Calculated properties

Calculations on the calcium silver gallium germanide Ca$_{2}$Ag$_{3}$GaGe$_{4}$ (space group P-4m2, tetragonal) with DFT (r2SCAN) yield a Ga quadrupolar coupling magnitude of 13.1 MHz and a highest-frequency Ga NQR line of 6.56 MHz.
Calculations on the yttrium scandium selenide YScSe$_{3}$ (space group Pnma, orthorhombic) with DFT (r2SCAN) yield a volume of 24.3 Å3/atom.